Simulation summary

1. SnRh₃Mn₂ (Cmmm): r2SCAN energy above the convex hull 20 meV atom⁻¹, cohesive energy of the solid 4.87 eV per atom, density of states at the Fermi level 0.20 per eV per atom, Sommerfeld constant without mass enhancement 2.82 mJ/(mol K²), crystal density 9.98 g cm⁻³, SOC-corrected formation energy -0.527 eV per atom
2. Y3Co2Sn7 (Cmmm): r2SCAN energy above the convex hull 66 meV atom⁻¹, cohesive energy of the solid 4.13 eV per atom, density of states at the Fermi level 0.54 per eV per atom, Sommerfeld constant without mass enhancement 15.2 mJ/(mol K²), crystal density 7.33 g cm⁻³, SOC-corrected formation energy -0.415 eV per atom
3. Y5Co2Pd (I4/mcm): r2SCAN energy above the convex hull 36 meV atom⁻¹, cohesive energy of the solid 4.53 eV per atom, density of states at the Fermi level 0.79 per eV per atom, Sommerfeld constant without mass enhancement 14.96 mJ/(mol K²), crystal density 5.90 g cm⁻³
4. Fe₄Sr₂Ba₂O₁₁ (Cmmm): r2SCAN+U energy above the convex hull 12 meV atom⁻¹, density of states at the Fermi level 0.09 per eV per atom, Sommerfeld constant without mass enhancement 4.2 mJ/(mol K²), crystal density 5.82 g cm⁻³
5. IrCuO₄ (I4₁md): r2SCAN energy above the convex hull 11 meV atom⁻¹, cohesive energy of the solid 4.48 eV per atom, density of states at the Fermi level 0.24 per eV per atom, Sommerfeld constant without mass enhancement 3.36 mJ/(mol K²), crystal density 8.71 g cm⁻³, SOC-corrected formation energy -0.766 eV per atom
6. PuSc₃S₄ (R3̄m): r2SCAN energy above the convex hull 13 meV atom⁻¹, cohesive energy of the solid 5.52 eV per atom, density of states at the Fermi level 0.70 per eV per atom, Sommerfeld constant without mass enhancement 13.20 mJ/(mol K²), crystal density 5.60 g cm⁻³, SOC-corrected formation energy -2.112 eV per atom
7. In₃Pd₄Sc (I4/mmm): r2SCAN energy above the convex hull 0.0 meV atom⁻¹, cohesive energy of the solid 4.18 eV per atom, density of states at the Fermi level 0.33 per eV per atom, Sommerfeld constant without mass enhancement 6.24 mJ/(mol K²), crystal density 9.71 g cm⁻³
8. Ga₃Rh₂Ca₂ (C2/m): r2SCAN energy above the convex hull 16 meV atom⁻¹, cohesive energy of the solid 4.09 eV per atom, density of states at the Fermi level 0.36 per eV per atom, Sommerfeld constant without mass enhancement 5.88 mJ/(mol K²), crystal density 6.05 g cm⁻³
9. TaSc₃N₄ (Cmmm): r2SCAN energy above the convex hull 35 meV atom⁻¹, cohesive energy of the solid 6.90 eV per atom, density of states at the Fermi level 0.21 per eV per atom, Sommerfeld constant without mass enhancement 4.00 mJ/(mol K²), crystal density 7.01 g cm⁻³, SOC-corrected formation energy -1.994 eV per atom
10. Zn₄SrSi₂ (Cmmm): r2SCAN energy above the convex hull 90 meV atom⁻¹, cohesive energy of the solid 2.63 eV per atom, density of states at the Fermi level 0.22 per eV per atom, Sommerfeld constant without mass enhancement 3.64 mJ/(mol K²), crystal density 5.44 g cm⁻³
11. In₂AuSr₂ (C2/m): r2SCAN energy above the convex hull 68 meV atom⁻¹, cohesive energy of the solid 3.00 eV per atom, density of states at the Fermi level 0.61 per eV per atom, Sommerfeld constant without mass enhancement 7.20 mJ/(mol K²), crystal density 6.60 g cm⁻³, SOC-corrected formation energy -0.644 eV per atom
12. Ba3Ge5 (Cmcm): r2SCAN energy above the convex hull 13 meV atom⁻¹, cohesive energy of the solid 3.83 eV per atom, density of states at the Fermi level 0.44 per eV per atom, Sommerfeld constant without mass enhancement 8.32 mJ/(mol K²), crystal density 5.51 g cm⁻³